r2SCAN meta-GGA gives tetragonal NiPdP in P4/nmm a wavelength (dip in reflectance) of 650 nm and a reflectance (dip in reflectance) of 39 %.
r2SCAN meta-GGA gives tetragonal YSc2SnC in P4/mmm a wavelength (dip in reflectance) of 450 nm and a reflectance (dip in reflectance) of 41 %.
r2SCAN meta-GGA gives tetragonal La4Pt2Au in I4_1/amd a wavelength (dip in reflectance) of 390 nm and a reflectance (dip in reflectance) of 24 %.
r2SCAN meta-GGA predicts that cubic V2W in Fd-3m has a wavelength (dip in reflectance) of 670 nm and a reflectance (dip in reflectance) of 56 %.
r2SCAN meta-GGA predicts that hexagonal Zr4AuInN2 in P-6m2 has a wavelength (dip in reflectance) of 520 nm and a reflectance (dip in reflectance) of 46 %.
r2SCAN meta-GGA predicts that tetragonal CaLa4Pt4 in I4/m has a wavelength (dip in reflectance) of 450 nm and a reflectance (dip in reflectance) of 23 %.
r2SCAN meta-GGA gives cubic Mn2CrSi in Fm-3m a wavelength (dip in reflectance) of 520 nm and a reflectance (dip in reflectance) of 43 %.
r2SCAN meta-GGA predicts that rhombohedral Mg4Pt2AgAu in R-3m has a wavelength (dip in reflectance) of 610 nm and a reflectance (dip in reflectance) of 72 %.
r2SCAN meta-GGA gives Zr3NiIr2GaAl2 in Amm2 a wavelength (dip in reflectance) of 580 nm and a reflectance (dip in reflectance) of 52 %.
r2SCAN meta-GGA gives SrAgAuSn2 in I-4m2 a wavelength (dip in reflectance) of 720 nm and a reflectance (dip in reflectance) of 38 %.
r2SCAN meta-GGA gives Sc4MgIr3 in R-3m a wavelength (dip in reflectance) of 440 nm and a reflectance (dip in reflectance) of 34 %.
r2SCAN meta-GGA gives orthorhombic Sr3Ag3Ga8 in Immm a wavelength (dip in reflectance) of 560 nm and a reflectance (dip in reflectance) of 57 %.
r2SCAN+rVV10 gives monoclinic Th4OsRhTe2 in P2/m a wavelength (dip in reflectance) of 570 nm and a reflectance (dip in reflectance) of 39 %.
r2SCAN meta-GGA gives monoclinic Sr2Ag2Au in C2/m a wavelength (dip in reflectance) of 610 nm and a reflectance (dip in reflectance) of 54 %.
r2SCAN meta-GGA gives orthorhombic SrGaGe in Imm2 a wavelength (dip in reflectance) of 630 nm and a reflectance (dip in reflectance) of 32 %.
r2SCAN meta-GGA predicts that SrMgRhSn2 in P4/nmm has a wavelength (dip in reflectance) of 400 nm and a reflectance (dip in reflectance) of 35 %.
r2SCAN meta-GGA gives tetragonal Ir2FeGa in P4/mmm a wavelength (dip in reflectance) of 660 nm and a reflectance (dip in reflectance) of 49 %.
r2SCAN meta-GGA predicts that monoclinic Nb2Rh2Pd in C2/m has a wavelength (dip in reflectance) of 500 nm and a reflectance (dip in reflectance) of 59 %.
r2SCAN meta-GGA predicts that rhombohedral Ti6TaIn in R-3m has a wavelength (dip in reflectance) of 490 nm and a reflectance (dip in reflectance) of 47 %.
r2SCAN meta-GGA predicts that RuIrZnSn in F-43m has a wavelength (dip in reflectance) of 420 nm and a reflectance (dip in reflectance) of 34 %.
r2SCAN meta-GGA gives cubic ordered MgIn0.5Ga0.5 in Fm-3m a wavelength (dip in reflectance) of 570 nm and a reflectance (dip in reflectance) of 39 %.
r2SCAN meta-GGA predicts that Ba4Cu3In in Pmm2 has a wavelength (dip in reflectance) of 440 nm and a reflectance (dip in reflectance) of 37 %.
r2SCAN meta-GGA predicts that tetragonal Ti5MoBi2 in I4/mmm has a wavelength (dip in reflectance) of 480 nm and a reflectance (dip in reflectance) of 51 %.
r2SCAN meta-GGA predicts that tetragonal SrLa3Zn4 in P4/mmm has a wavelength (dip in reflectance) of 620 nm and a reflectance (dip in reflectance) of 58 %.